DFT results

| formula | symmetry | functional | result |
|---|---|---|---|
| C14H14CdCl2N2O4 | P-1 | r2SCAN+rVV10 | field gradient Vzz (Cd) -3.56 ×10²¹ V/m²; field gradient's asymmetry (Cd) 0.80 |
| LuY7O12 | I212121 | DFT (r2SCAN) | field gradient Vzz (Lu) -12.3 ×10²¹ V/m²; field gradient's asymmetry (Lu) 0.28; quadrupole coupling size (Lu) 1036 MHz; highest NQR line (Lu) 220 MHz |